First-principles data

Formula	Symmetry	System	Functional	Remark	Result	experiment
Bi₃TaO₇	#2	W incorporated on the Ta sublattice (WTa), site 1b at 0 0 0.5	HSE06 hybrid DFT	-	transition level above valence band (+1/0) 2.65 eV; transition level below conduction band (+1/0) 1.08 eV	-
ZnNiScO₄	#15	-	r2SCAN+U	-	computed band gap 0.61 eV	-
chromium diboride (CrB₂)	#166	(112̄0) slab, 5.8 Å film	r2SCAN+SOC	doubtful: it includes the strain energy of another functional's geometry	surface energy 3.22 J/m2	-
Cs₃AsTe₃	#12	-	r2SCAN+rVV10	-	energy above hull 60 meV/atom; cohesive energy 2.74 eV/atom; density 4.09 g/cm³; formation energy with spin-orbit coupling -0.889 eV/atom	-
Mn₂ZnN	#63	-	r2SCAN meta-GGA	-	elastic constant (C11) 214 GPa; elastic constant (C12) 52.1 GPa; elastic constant (C13) 37.7 GPa; elastic constant (C22) 226 GPa; elastic constant (C23) 40.1 GPa; elastic constant (C33) 215 GPa	-
Mg₄IrCu	#97	-	r2SCAN meta-GGA	-	nearest neighbours (Ir–Cu) 2.69 Å; nearest neighbours (Mg–Ir) 2.69 Å	-
InSnF₃	#11	-	r2SCAN+rVV10	-	mean Bader charge (In) 0.89 e; mean Bader charge (Sn) 1.56 e; mean Bader charge (F) -0.81 e	-
Nb5Si3N	P63/mcm	-	r2SCAN meta-GGA	-	plasma frequency 3.40 eV; rms Fermi velocity 4.33 ×10⁵ m/s; resistivity times mean free path 19.3 ×10⁻¹⁶ Ω m²; lowest plasma frequency 3.04 eV; highest plasma frequency 4.03 eV; resistivity times mean free path along best axis 13.1 ×10⁻¹⁶ Ω m²	-
NbS2	R-3m	-	r2SCAN+rVV10	-	reflectance (450 nm) 18 %; reflectance (550 nm) 31 %; reflectance (633 nm) 45 %; reflectance (650 nm) 46 %	-
amorphous Ge19Se49S32	-	-	r2SCAN+rVV10	a learned potential made the glass	mean Born charge (Ge) 2.40 e; mean Born charge (S) -0.90 e; mean Born charge (Se) -0.37 e	-
BaAl2Si2O8	P21/c	at 600 K	r2SCAN meta-GGA	-	lattice thermal conductivity 2.1 W/(m K); isotopically pure lattice thermal conductivity 2.1 W/(m K); lattice thermal conductivity in 100 nm grains 1.8 W/(m K); lattice thermal diffusivity 0.86 mm²/s; isochoric heat capacity 2.49 MJ/(m³ K); heat capacity weighted anharmonic linewidth percent of frequency 3.1	-
BeSnSb₂	#122	-	r2SCAN+rVV10	-	hole mass (in the ab plane) 0.23 m_e; hole mass (along c) 0.27 m_e	-
YTa₂Si₂C	#123	-	rSCAN	-	volume 16.8 Å³/atom	-
Cu (111) with a Ta₂GaC (0001) overlayer	-	-	r2SCAN+rVV10	-	work of separation 4.58 J/m²; shortest distance across 2.49 Å; contact potential 0.236 eV	-
Y₆Ni₂Cu	#71	-	r2SCAN+rVV10	-	density 5.52 g/cm³; energy above competing phases 31 meV/atom; cohesive energy 4.64 eV/atom; states at Fermi level 0.85 per eV per atom	-
Cu₅Ge	#12	-	PET-MAD-S 1.6 (machine-learned potential)	-	formation energy 0.03 eV/atom	-
half-Heusler MgAuSn(331) slab	-	-	r2SCAN meta-GGA	-	surface energy 0.90 J/m2	-
La₂Pd₄Ga₃Sn	#115	-	r2SCAN meta-GGA	-	nearest neighbours (Pd–Ga) 2.48 Å; nearest neighbours (Pd–Sn) 2.65 Å; nearest neighbours (La–Pd) 3.33 Å	-
BaZn₂GaGe	#107	-	r2SCAN meta-GGA	-	quadrupole coupling size (Zn) 8.81 MHz; highest NQR line (Zn) 2.64 MHz; field gradient Vzz (Ga) 2.04 ×10²¹ V/m²; field gradient's asymmetry (Ga) 0.00; quadrupole coupling size (Ga) 8.43 MHz; highest NQR line (Ga) 4.21 MHz	-
Ca₅Si₃F	#140	-	r2SCAN meta-GGA	metallic, and in good metals electrons carry most of the heat	bulk over shear modulus 1.36; longitudinal sound speed 6.43 km/s; transverse sound speed 3.92 km/s; mean sound speed 4.33 km/s; Debye temperature 448 K; minimum lattice thermal conductivity 0.96 W/(m K)	-
diboron tetrafluoride (B₂F₄)	#14	-	DD-r2SCANH	-	excess of the least direct gap over the band gap by DD-r2SCANH 0.02 eV	-
Pt₃Si	#221	-	the RPA on formation and cohesion (on r2SCAN's orbitals)	-	cohesive energy by the RPA 5.60 eV per atom; formation energy by the RPA -0.301 eV per atom	Pt3Si (phase not stated): formation enthalpy = -211 kJ/mol (298 K)
Pb2ZrSnO6	P4/mmm	-	evGW0@r2SCAN	-	onset of strong absorption (10 per μm) 4.268 eV; reflectance at 589 nm 17.61 %; refractive index at 589 nm 2.446; extinction coefficient at 589 nm 0.000; refractive index at 193 nm 2.840; extinction coefficient at 193 nm 1.427	-
barium cadmium tantalate (Ba₃CdTa₂O₉)	#164	Ho incorporated on the Cd sublattice (HoCd), in the growth that favours it most	r2SCAN with HSE06 band edges	further charges may be stable	formation energy with Fermi level at valence band top (charge +1) -3.41 eV	-
Ge₃P₄	#215	-	HSE06 hybrid DFT	-	computed smallest direct gap 0.852 eV	-
hexagonal BaVS3	P63/mmc	(10-11) surface, ending in half a plane of S over V	r2SCAN meta-GGA	-	work function 5.73 eV	-
InAl₃Sb₄	#215	C incorporated on the Sb sublattice (CSb), in the growth that favours it most	r2SCAN+rVV10 with HSE06 band edges	-	formation energy with Fermi level at valence band top (charge 0) 2.46 eV; formation energy with Fermi level at valence band top (charge -1) 2.51 eV	-
Sc₃AlN	#65	-	r2SCAN meta-GGA	-	mean interband ε2 from 800 to 2500 nm 20	-
CuSc₂Te₄	#227	-	r2SCAN meta-GGA	-	density 5.47 g/cm³; energy above competing phases 30 meV/atom; cohesive energy 4.03 eV/atom; states at Fermi level 0.34 per eV per atom	-
Tl₃Cu₂Br₄Cl₂	#139	-	r2SCAN+rVV10	-	magnetisation 0.010 T; spin polarisation at Fermi level -9 %	-
lanthanum tantalate (LaTaO₄)	#15	-	HSE06+BSE	doubtful	binding energy of the lowest direct exciton 0.813 eV; energy of the lowest bright exciton 5.040 eV; refractive index at 589 nm with excitons 2.157	-
YScNiRu	#99	-	r2SCAN meta-GGA	-	shear modulus 53.4 GPa; Young's modulus 139 GPa; Poisson ratio 0.30; density 6.91 g/cm³; hydrostatic bulk modulus 116 GPa; universal anisotropy index 0.31	-